DFT results

Compound & Symmetry & Case & Theory & Remark & Result \\
\hline
SnBaSb$_2$O$_8$ & C2/m, monoclinic & - & MACE-MPA-0 (machine-learned potential) & without LO-TO splitting & highest optical phonon frequency at Γ 768 cm-1 \\
Np$_2$AcRb$_2$O$_7$ & P2$_1$, monoclinic & - & r2SCAN+U & - & average QTAIM charge of Rb 0.85 e; average QTAIM charge of Ac 2.28 e; average QTAIM charge of Np 2.55 e; average QTAIM charge of O -1.30 e \\
YSc3Se6 & P21/m & interstitial Se & r2SCAN with HSE06 band edges & further charges may be stable & E$_{ZPL}$ (electron capture, initial charge +2) 0.79 eV; reorganisation energy λ for electron capture by a centre of charge +2 0.36 eV; avg. phonon energy (e⁻ capture at q = +2) 17 meV; lower limit on the Huang–Rhys factor for electron capture by a center of charge +2 21.1; configuration-coordinate crossing-point barrier for electron capture by the +2 charge state 0.12 eV; emission peak energy for radiative electron capture in charge state +2 0.42 eV \\
Nb$_2$Ba$_4$TeO$_{12}$ & R3m, rhombohedral & at 300 K & r2SCAN & - & phononic part of the thermal conductivity for heat flow along the crystallographic a axis 2.5 W/m-K; lattice thermal conductivity along the b axis 2.5 W/m-K; phonon thermal conductivity parallel to c 1.9 W/m-K \\
Yb3MnAsF5 & P63mc & - & r2SCAN+U & - & ρ 7.57 g/cm3; electronic DOS g(E$_F$) 0.272 per eV per atom \\
BAs (001) with a HfRh$_3$ overlayer & - & - & r2SCAN with HSE06 band edges & this method failed its lab check & φ$_{Bn}$ 1.31 eV; φ$_{Bp}$ 0.45 eV \\
SrCaCuO3 & C2/m & - & r2SCAN & - & highest lattice vibrational frequency 632 cm-1; highest LO phonon frequency at Γ 632 cm-1; phonon band center 282 cm-1; Debye temperature from the mean phonon frequency 542 K; largest frequency gap in the phonon band structure 0 cm-1; zero-point energy correction 52.5 meV/atom \\
BaLaInSe4 & P21/m & - & r2SCAN+SOC & - & E$_g$ (r2SCAN+SOC) 1.56 eV \\